First-principles data

Task: estimate the r²SCAN result for LaYCuZn [F-43m].
Answer: imaginary part of the dielectric constant due to interband transitions at 3 eV 12 and imaginary part of the dielectric constant due to interband transitions at 5 eV 7.7

Q: What does r²SCAN give for Ti3Rh4Cu [R-3m]?
A: The imaginary part of the dielectric constant due to interband transitions at 0.5 eV is 51, the imaginary part of the dielectric constant due to interband transitions at 0.75 eV is 38, the imaginary part of the dielectric constant due to interband transitions at 1 eV is 36, the imaginary part of the dielectric constant due to interband transitions at 1.25 eV is 28, the imaginary part of the dielectric constant due to interband transitions at 1.5 eV is 24 and the imaginary part of the dielectric constant due to interband transitions at 2 eV is 21.

Task: estimate the r²SCAN result for PuPt3 [Pm-3m].
Answer: imaginary part of the dielectric constant due to interband transitions at 3 eV 28 and imaginary part of the dielectric constant due to interband transitions at 5 eV 12

Task: estimate the r²SCAN result for Dy2Ni2Al [Immm].
Answer: imaginary part of the dielectric constant due to interband transitions at 0.5 eV 68, imaginary part of the dielectric constant due to interband transitions at 0.75 eV 46, imaginary part of the dielectric constant due to interband transitions at 1 eV 35, imaginary part of the dielectric constant due to interband transitions at 1.25 eV 32, imaginary part of the dielectric constant due to interband transitions at 1.5 eV 22 and imaginary part of the dielectric constant due to interband transitions at 2 eV 19

Task: estimate the r²SCAN result for Y2PdPt3In2 [P3m1].
Answer: imaginary part of the dielectric constant due to interband transitions at 3 eV 9.5 and imaginary part of the dielectric constant due to interband transitions at 5 eV 8.7

Q: What does r²SCAN give for ZrTa2Al [P4mm]?
A: The imaginary part of the dielectric constant due to interband transitions at 3 eV is 17 and the imaginary part of the dielectric constant due to interband transitions at 5 eV is 12.

Task: estimate the r²SCAN result for BaMg4Zn4 [P4_2/nmc].
Answer: imaginary part of the dielectric constant due to interband transitions at 3 eV 8.4 and imaginary part of the dielectric constant due to interband transitions at 5 eV 2.1

Q: What does r²SCAN give for TiRhIr4 [Cmmm]?
A: The imaginary part of the dielectric constant due to interband transitions at 0.5 eV is 118, the imaginary part of the dielectric constant due to interband transitions at 0.75 eV is 88, the imaginary part of the dielectric constant due to interband transitions at 1 eV is 61, the imaginary part of the dielectric constant due to interband transitions at 1.25 eV is 48, the imaginary part of the dielectric constant due to interband transitions at 1.5 eV is 49 and the imaginary part of the dielectric constant due to interband transitions at 2 eV is 42.

Q: What does r²SCAN give for Sr2Au3Ga4Si [P-4m2]?
A: The imaginary part of the dielectric constant due to interband transitions at 0.5 eV is 61, the imaginary part of the dielectric constant due to interband transitions at 0.75 eV is 62, the imaginary part of the dielectric constant due to interband transitions at 1 eV is 39, the imaginary part of the dielectric constant due to interband transitions at 1.25 eV is 31, the imaginary part of the dielectric constant due to interband transitions at 1.5 eV is 23 and the imaginary part of the dielectric constant due to interband transitions at 2 eV is 14.

Task: estimate the r²SCAN result for Nd2Mn3Cu9P7 [P-6].
Answer: imaginary part of the dielectric constant due to interband transitions at 0.5 eV 16, imaginary part of the dielectric constant due to interband transitions at 0.75 eV 13, imaginary part of the dielectric constant due to interband transitions at 1 eV 17, imaginary part of the dielectric constant due to interband transitions at 1.25 eV 21, imaginary part of the dielectric constant due to interband transitions at 1.5 eV 24 and imaginary part of the dielectric constant due to interband transitions at 2 eV 21

Task: estimate the r²SCAN result for ordered VW0.75Mo0.25 [Pmmm].
Answer: imaginary part of the dielectric constant due to interband transitions at 3 eV 21 and imaginary part of the dielectric constant due to interband transitions at 5 eV 20

Q: What does r²SCAN give for Mg5RhPd4 [P4/mmm]?
A: The imaginary part of the dielectric constant due to interband transitions at 0.5 eV is 74, the imaginary part of the dielectric constant due to interband transitions at 0.75 eV is 37, the imaginary part of the dielectric constant due to interband transitions at 1 eV is 26, the imaginary part of the dielectric constant due to interband transitions at 1.25 eV is 19, the imaginary part of the dielectric constant due to interband transitions at 1.5 eV is 16 and the imaginary part of the dielectric constant due to interband transitions at 2 eV is 9.9.

Task: estimate the r²SCAN result for MgTaN2 [P4/mmm].
Answer: imaginary part of the dielectric constant due to interband transitions at 0.5 eV 2.7, imaginary part of the dielectric constant due to interband transitions at 0.75 eV 3.4, imaginary part of the dielectric constant due to interband transitions at 1 eV 1.2, imaginary part of the dielectric constant due to interband transitions at 1.25 eV 0.59, imaginary part of the dielectric constant due to interband transitions at 1.5 eV 0.35 and imaginary part of the dielectric constant due to interband transitions at 2 eV 0.19

Task: estimate the r²SCAN result for Ta3SnB2 [P63/mmc].
Answer: imaginary part of the dielectric constant due to interband transitions at 0.5 eV 31, imaginary part of the dielectric constant due to interband transitions at 0.75 eV 42, imaginary part of the dielectric constant due to interband transitions at 1 eV 27, imaginary part of the dielectric constant due to interband transitions at 1.25 eV 23, imaginary part of the dielectric constant due to interband transitions at 1.5 eV 23 and imaginary part of the dielectric constant due to interband transitions at 2 eV 19

Task: estimate the r²SCAN result for Sr3La3Au4 [Amm2].
Answer: imaginary part of the dielectric constant due to interband transitions at 0.5 eV 101, imaginary part of the dielectric constant due to interband transitions at 0.75 eV 52, imaginary part of the dielectric constant due to interband transitions at 1 eV 34, imaginary part of the dielectric constant due to interband transitions at 1.25 eV 25, imaginary part of the dielectric constant due to interband transitions at 1.5 eV 21 and imaginary part of the dielectric constant due to interband transitions at 2 eV 12

Q: What does r²SCAN give for L12 ErPt3?
A: The imaginary part of the dielectric constant due to interband transitions at 0.5 eV is 12, the imaginary part of the dielectric constant due to interband transitions at 0.75 eV is 17, the imaginary part of the dielectric constant due to interband transitions at 1 eV is 13, the imaginary part of the dielectric constant due to interband transitions at 1.25 eV is 16, the imaginary part of the dielectric constant due to interband transitions at 1.5 eV is 20 and the imaginary part of the dielectric constant due to interband transitions at 2 eV is 16.

Task: estimate the r²SCAN result for Sc3PdSn3 [C2/m].
Answer: imaginary part of the dielectric constant due to interband transitions at 3 eV 12 and imaginary part of the dielectric constant due to interband transitions at 5 eV 10

Q: What does r²SCAN give for PdIn4Ga [I4_1/amd]?
A: The imaginary part of the dielectric constant due to interband transitions at 0.5 eV is 89, the imaginary part of the dielectric constant due to interband transitions at 0.75 eV is 53, the imaginary part of the dielectric constant due to interband transitions at 1 eV is 32, the imaginary part of the dielectric constant due to interband transitions at 1.25 eV is 27, the imaginary part of the dielectric constant due to interband transitions at 1.5 eV is 32 and the imaginary part of the dielectric constant due to interband transitions at 2 eV is 30.

Task: estimate the r²SCAN result for Sr5Zn2Sn5 [C2/m].
Answer: imaginary part of the dielectric constant due to interband transitions at 0.5 eV 33, imaginary part of the dielectric constant due to interband transitions at 0.75 eV 23, imaginary part of the dielectric constant due to interband transitions at 1 eV 29, imaginary part of the dielectric constant due to interband transitions at 1.25 eV 32, imaginary part of the dielectric constant due to interband transitions at 1.5 eV 22 and imaginary part of the dielectric constant due to interband transitions at 2 eV 15

Q: What does r²SCAN give for Mg2Al [Cmcm]?
A: The imaginary part of the dielectric constant due to interband transitions at 3 eV is 4.6 and the imaginary part of the dielectric constant due to interband transitions at 5 eV is 0.88.

Task: estimate the r²SCAN result for Pt2ScO6 [P-31m].
Answer: imaginary part of the dielectric constant due to interband transitions at 0.5 eV 7.3, imaginary part of the dielectric constant due to interband transitions at 0.75 eV 6.1, imaginary part of the dielectric constant due to interband transitions at 1 eV 3.3, imaginary part of the dielectric constant due to interband transitions at 1.25 eV 0.63, imaginary part of the dielectric constant due to interband transitions at 1.5 eV 0.93 and imaginary part of the dielectric constant due to interband transitions at 2 eV 0.73

Task: estimate the r²SCAN result for Y2RhZn16 [R3m].
Answer: imaginary part of the dielectric constant due to interband transitions at 3 eV 15 and imaginary part of the dielectric constant due to interband transitions at 5 eV 7.7

Q: What does r²SCAN give for SrZn3In9 [C2/m]?
A: The imaginary part of the dielectric constant due to interband transitions at 3 eV is 7.1 and the imaginary part of the dielectric constant due to interband transitions at 5 eV is 1.5.

Task: estimate the r²SCAN result for Ti4Ni2C [Fd-3m].
Answer: imaginary part of the dielectric constant due to interband transitions at 3 eV 20 and imaginary part of the dielectric constant due to interband transitions at 5 eV 8.5

Q: What does r²SCAN give for Mg2PdAg [P4/mmm]?
A: The imaginary part of the dielectric constant due to interband transitions at 0.5 eV is 50, the imaginary part of the dielectric constant due to interband transitions at 0.75 eV is 25, the imaginary part of the dielectric constant due to interband transitions at 1 eV is 10, the imaginary part of the dielectric constant due to interband transitions at 1.25 eV is 4.7, the imaginary part of the dielectric constant due to interband transitions at 1.5 eV is 3.0 and the imaginary part of the dielectric constant due to interband transitions at 2 eV is 3.5.

Q: What does r²SCAN give for SrLa2B18 [P4/mmm]?
A: The imaginary part of the dielectric constant due to interband transitions at 0.5 eV is 4.3, the imaginary part of the dielectric constant due to interband transitions at 0.75 eV is 17, the imaginary part of the dielectric constant due to interband transitions at 1 eV is 4.3, the imaginary part of the dielectric constant due to interband transitions at 1.25 eV is 1.9, the imaginary part of the dielectric constant due to interband transitions at 1.5 eV is 0.95 and the imaginary part of the dielectric constant due to interband transitions at 2 eV is 0.99.

Task: estimate the r²SCAN result for Sc4IrAg [F-43m].
Answer: imaginary part of the dielectric constant due to interband transitions at 3 eV 11 and imaginary part of the dielectric constant due to interband transitions at 5 eV 6.7

Task: estimate the r²SCAN result for Zr6PtAs2 [P-62m].
Answer: imaginary part of the dielectric constant due to interband transitions at 3 eV 13 and imaginary part of the dielectric constant due to interband transitions at 5 eV 11

Q: What does r²SCAN+rVV10 give for InGe6Se8 [R-3]?
A: The imaginary part of the dielectric constant due to interband transitions at 0.5 eV is 8.9, the imaginary part of the dielectric constant due to interband transitions at 0.75 eV is 1.4, the imaginary part of the dielectric constant due to interband transitions at 1 eV is 2.6, the imaginary part of the dielectric constant due to interband transitions at 1.25 eV is 3.0, the imaginary part of the dielectric constant due to interband transitions at 1.5 eV is 2.7 and the imaginary part of the dielectric constant due to interband transitions at 2 eV is 8.4.

Task: estimate the r²SCAN result for ordered Hf0.75Zr0.25C [Pm-3m].
Answer: imaginary part of the dielectric constant due to interband transitions at 0.5 eV 27, imaginary part of the dielectric constant due to interband transitions at 0.75 eV 30, imaginary part of the dielectric constant due to interband transitions at 1 eV 25, imaginary part of the dielectric constant due to interband transitions at 1.25 eV 20, imaginary part of the dielectric constant due to interband transitions at 1.5 eV 17 and imaginary part of the dielectric constant due to interband transitions at 2 eV 14

Task: estimate the r²SCAN result for Sr2Pt4ZnSn3 [P-4m2].
Answer: imaginary part of the dielectric constant due to interband transitions at 3 eV 7.6 and imaginary part of the dielectric constant due to interband transitions at 5 eV 5.5

Task: estimate the r²SCAN result for Sc4MgIn5 [P4/mmm].
Answer: imaginary part of the dielectric constant due to interband transitions at 3 eV 16 and imaginary part of the dielectric constant due to interband transitions at 5 eV 9.2